DFT results

Pb2PoS (R-3m)
functional: r²SCAN+rVV10
unit-cell volume (hexagonal axes): 370.7 Å³
number of atoms in the cell: 12
volume per atom: 30.89 Å³

K6OTe2 (Fm-3m)
functional: MACE-MPA-0 (machine-learned potential)
unit cell volume: 1307 Å³
number of formula units Z: 4

beta-GaSe
functional: HSE06+D3(BJ)
volume of the unit cell (8 atoms): 188.1 Å³

Fr2Li3Cl5 (C2/m)
functional: PET-MAD-S 1.6 (machine-learned potential)
cell volume V: 557.7 Å³
number of atoms in the cell: 20

ScV3O6 (R3)
functional: r²SCAN
volume of the unit cell (hexagonal axes): 312.6 Å³
number of formula units Z: 3

cubic GeTiO3
functional: GGA-PBEsol
volume of the conventional unit cell (5 atoms): 56.70 Å³

PuSe (Pm-3m)
functional: SevenNet-0 (machine-learned potential)
volume of the unit cell (Z = 1): 46.58 Å³

NaInSe2 (R-3m)
functional: LDA
unit cell volume (hexagonal axes): 274.1 Å³
number of formula units Z: 3
volume per atom: 22.85 Å³

Na2PbO3 (C2/m)
functional: r²SCAN
volume of the conventional unit cell: 312.0 Å³
number of formula units Z: 4
volume per atom: 13.00 Å³

B8P3N5 (Cm)
functional: GFN1-xTB (tight binding)
unit cell volume (32 atoms): 259.3 Å³

BeCdSe2 (Pmn21)
functional: HSE
volume of the unit cell (8 atoms): 177.9 Å³

NbSi (Cmmm)
functional: GGA-PBEsol
unit cell volume (4 atoms): 61.72 Å³
volume per atom: 15.43 Å³